| formula | symmetry | method | remark | result |
|---|---|---|---|---|
| Li8Fe3N6 | C2/c, #15 | r²SCAN | - | unit-cell volume (68 atoms) 656.2 Å³; volume per atom 9.650 Å³ |
| KLiNb2O6 | R32, #155 | GGA-PBE | - | cell volume V (hexagonal axes, 30 atoms) 368.3 Å³ |
| TiCoNiSi6 | P3m1, #156 | PET-OMat-S (machine-learned potential) | - | cell volume V 128.0 Å³; number of formula units Z 1 |
| ZrTiC2 | R-3m, #166 | r²SCAN | - | unit cell volume (hexagonal axes) 139.4 Å³; number of formula units Z 3 |
| K4GaNbN4 | Pban | GGA-PBEsol | - | cell volume 361.8 Å³; number of formula units Z 2; volume per atom 18.09 Å³ |
| W9C | Amm2 | r²SCAN | - | cell volume (20 atoms) 297.6 Å³ |
| Pd6AuSb2 | C2/m, #12 | r²SCAN | - | cell volume 299.3 Å³; number of atoms in the cell 18 |
| YPd2Ga | Pnma | r²SCAN | - | cell volume (16 atoms) 291.2 Å³ |
| Sr3Ni2Cu4P6 | I4/mmm, #139 | r²SCAN | - | conventional cell volume (30 atoms) 511.2 Å³ |
| SnHfO4 | Cmmm | rVV10 | - | unit cell volume (Z = 2) 154.3 Å³; volume per atom 12.86 Å³ |
| AgCu2Sn | Pmn21, #31 | GGA-PBEsol | - | unit-cell volume 122.8 Å³; number of formula units Z 2 |
| orthorhombic YInO3 | - | MACE-MPA-0 (machine-learned potential) | - | unit-cell volume (Z = 4) 268.2 Å³ |
| WNi6Sb | P-3m1 | r²SCAN | - | cell volume 193.4 Å³; number of atoms in the cell 16 |
| Sn3Bi2 | I4/mmm | r2SCAN+rVV10 | - | unit-cell volume (10 atoms) 284.9 Å³; volume per atom 28.49 Å³ |
| Mg2GaVO6 | R3, #146 | WC | - | unit cell volume (hexagonal axes) 303.6 Å³; number of formula units Z 3; volume per atom 10.12 Å³ |
| Sc4TiIn5 | P4/mmm, #123 | r²SCAN | - | volume of the unit cell 216.3 Å³; number of formula units Z 1 |
| ZnCuTeF | P4/nmm, #129 | LDA | - | volume of the unit cell (8 atoms) 121.4 Å³ |
| Pb2ZnWO6 | Cm | r2SCAN+rVV10 | - | volume of the conventional unit cell (20 atoms) 270.6 Å³ |
| In5GaAl2P6Sb2 | Fmm2, #42 | r²SCAN | - | unit cell volume 1639 Å³; number of atoms in the cell 64 |
| AlH2F | P4/mmm, #123 | GGA-PBEsol | - | unit cell volume (4 atoms) 41.90 Å³ |
| TiAg | Pmma, #51 | GGA-PBEsol | - | unit-cell volume 65.18 Å³; number of atoms in the cell 4 |
| tetragonal SrMoO4 | - | r²SCAN | - | unit-cell volume (24 atoms) 350.9 Å³ |
| Zn2Sn2SiO8 | C2/m, #12 | r²SCAN | - | unit-cell volume 314.9 Å³; number of atoms in the cell 26 |
| MgIn2GeN4 | I-4, #82 | PET-MAD-S 1.6 (machine-learned potential) | - | conventional cell volume 217.3 Å³; number of formula units Z 2 |
| Al4Nb3O13F | P3, #143 | r²SCAN | - | volume of the conventional unit cell (Z = 1) 213.4 Å³ |
| TiCoPtAl | F-43m, #216 | EAM (force field) | - | volume of the conventional unit cell 237.3 Å³; number of atoms in the cell 16 |
| GeSb2Te4 | I-4m2, #119 | LDA | - | conventional cell volume (14 atoms) 431.2 Å³ |
| GaAl4P5 | Imm2, #44 | GGA-PBEsol | - | cell volume 408.0 Å³; number of formula units Z 2 |
| Sc4Cu2AgZn | R-3m, #166 | r²SCAN | - | unit cell volume (hexagonal axes, 24 atoms) 434.9 Å³ |
| MnCo2Pd | P4mm | r²SCAN | doubtful: it relaxed to a cell whose proportions differ from the given one's by over 8% | cell volume 51.84 Å³; number of atoms in the cell 4; volume per atom 12.96 Å³ |
| Bi2CoO6 | P321 | r2SCAN+U | - | unit-cell volume 331.8 Å³; number of formula units Z 3 |
| Y3AlN4 | P-43m, #215 | revPBE | - | volume of the conventional unit cell 131.6 Å³; number of formula units Z 1 |